{"formula": "CaPt8Be4", "sg": "No. 139", "xc": "DFT-PBE", "density [g/cm³]": 14.72, "cohesive energy [eV/atom]": 5.25, "states at Fermi level [per eV per atom]": 0.48}